Cd₂KBO₃BrCl (space group No. 146) | r²SCAN | cell volume V (hexagonal axes) 685.7 Å³ | number of atoms in the cell 27
Ga₂MoNbHf (space group No. 65) | r²SCAN | cell volume V 335.0 Å³ | number of atoms in the cell 20
dolomite-type CaSnB₂O₆ | r²SCAN+rVV10 | cell volume V (hexagonal axes) 327.0 Å³ | number of formula units Z 3
Fe₂Ru₂GdGe₂ (space group No. 58) | PBE+U | cell volume V (Z = 2) 218.3 Å³
ferroelectric orthorhombic zirconium oxide | HSEsol | cell volume V (Z = 4) 132.6 Å³ | volume per atom 11.05 Å³
Sn₄SSe₃ (space group No. 123) | PET-OMAD-S (machine-learned potential) | cell volume V (8 atoms) 205.3 Å³
MgCu2O3 (space group Pmmn) | PET-OMat-S (machine-learned potential) | cell volume V 125.0 Å³ | number of formula units Z 2
RuCsP (space group No. 129) | PBE | cell volume V (Z = 2) 204.3 Å³ | volume per atom 34.05 Å³
Pt4SiGe3 (space group Pm) | PBEsol | cell volume V 126.9 Å³ | number of formula units Z 1
VTaC2 (space group P4/mmm) | r²SCAN+rVV10 | cell volume V (4 atoms) 40.49 Å³
K₃SbO₄ (space group No. 13) | r²SCAN | cell volume V 259.0 Å³ | number of formula units Z 2
Hf₂GeSiO₈ (space group No. 6) | SevenNet-l3i5+D3(BJ) (machine-learned potential) | cell volume V 127.1 Å³ | number of atoms in the cell 12
LaCo2Ni2B4 (space group P42) | PBE | cell volume V 196.6 Å³ | number of atoms in the cell 18 | volume per atom 10.92 Å³
Ir₂GeSi (space group No. 31) | r²SCAN | cell volume V 119.3 Å³ | number of formula units Z 2 | volume per atom 14.91 Å³
Mg2Al3GaTe8 (space group C2) | PET-OMAD-S (machine-learned potential) | cell volume V 883.8 Å³ | number of formula units Z 2 | volume per atom 31.56 Å³
BaSnP2 (space group I-42d) | HSE06+D3 | cell volume V 437.8 Å³ | number of formula units Z 4